{"compound": "Co2Ni3", "space_group": "#139", "method": "GGA-PBEsol", "remark": "doubtful: it relaxed to a cell whose proportions differ from the given one's by over 8%", "magnetic moment [μB per formula unit]": 5.20}
{"compound": "RbLi6SbO6", "space_group": "#166", "method": "r²SCAN", "magnetic moment [μB per formula unit]": 0.00}
{"compound": "HfONH", "space_group": "#62", "method": "r²SCAN", "magnetic moment [μB per formula unit]": 0.00}
{"compound": "Cr2Hf2VReO16", "space_group": "#2", "method": "r²SCAN+rVV10", "magnetic moment [μB per formula unit]": 0.00}
{"compound": "Th5Ge4Se", "space_group": "#71", "method": "r²SCAN+rVV10", "magnetic moment [μB per formula unit]": 0.00}
{"compound": "TlPb2InSe4", "space_group": "#65", "method": "r²SCAN", "magnetic moment [μB per formula unit]": 0.00}
{"compound": "Sr4CuO6", "space_group": "C2/c", "method": "r²SCAN", "magnetic moment [μB per formula unit]": 0.00}
{"compound": "Cu2CdSiS4", "space_group": "Pnma", "method": "r²SCAN+rVV10", "magnetic moment [μB per formula unit]": 0.00}
{"compound": "V2Mn4GeSi", "space_group": "I4mm", "method": "r²SCAN+rVV10", "remark": "doubtful; another spin order may be lower", "magnetic moment [μB per formula unit]": 2.00}
{"compound": "Fe4CoNi2", "space_group": "R-3m", "method": "SCAN", "magnetic moment [μB per formula unit]": 14.95}
{"compound": "Li2MgMnF6", "space_group": "#146", "method": "r²SCAN+U", "magnetic moment [μB per formula unit]": 5.0}
{"compound": "CsIrPtGe3", "space_group": "P3m1", "method": "r²SCAN+rVV10", "magnetic moment [μB per formula unit]": 0.00}
{"compound": "RhPd4Cu5", "space_group": "#123", "method": "r²SCAN", "magnetic moment [μB per formula unit]": 1.49}
{"compound": "CsSc4Ir12Zn2Sn2", "space_group": "#123", "method": "r²SCAN", "magnetic moment [μB per formula unit]": 0.00}
{"compound": "Cu2CoSnS4", "space_group": "I-42m", "method": "vdW-DF-cx", "remark": "in its own antiferromagnetic order", "magnetic moment [μB per formula unit]": 0.00}
{"compound": "AuTl8", "space_group": "#139", "method": "r²SCAN", "magnetic moment [μB per formula unit]": 0.00}
{"compound": "NaFeS2", "space_group": "#33", "method": "r²SCAN", "magnetic moment [μB per formula unit]": 0.00}
{"compound": "Sr3FeGe5O14", "space_group": "C2", "method": "PBE+U", "remark": "another spin order may be lower", "magnetic moment [μB per formula unit]": 4.00}
{"compound": "12R-BaFeO3", "method": "r²SCAN", "remark": "the magnetic order is undecided", "magnetic moment [μB per formula unit]": 1.5}
{"compound": "Zn3TeSe2", "space_group": "#9", "method": "r²SCAN+rVV10", "magnetic moment [μB per formula unit]": 0.00}
{"compound": "Mn2NiO3", "space_group": "#164", "method": "GGA-PBE", "remark": "another spin order may be lower", "magnetic moment [μB per formula unit]": 9.54}
{"compound": "LiPu2Nb3N6", "space_group": "#12", "method": "r²SCAN", "magnetic moment [μB per formula unit]": 0.00}
{"compound": "CaCePd2As2", "space_group": "#51", "method": "OFR2", "remark": "another spin order may be lower", "magnetic moment [μB per formula unit]": 0.54}
{"compound": "Fe2F7", "space_group": "#74", "method": "r²SCAN+U", "magnetic moment [μB per formula unit]": 1.00}